DFT results

rhombohedral Bi (R-3m)
functional: DFT (r2SCAN)
unit cell volume (hexagonal axes, 6 atoms): 220.2 Å³

GeLi2Zn (F-43m, #216)
functional: DFT (PBEsol)
unit cell volume: 224.1 Å³
number of atoms in the cell: 16

Au5Zn (P2/m)
functional: BEEF-vdW
unit cell volume: 108.4 Å³
number of formula units Z: 1
volume per atom: 18.06 Å³

Hf2N4TiZr (P4mm, #99)
functional: DFT (PBEsol)
unit cell volume: 88.58 Å³
number of atoms in the cell: 8
volume per atom: 11.07 Å³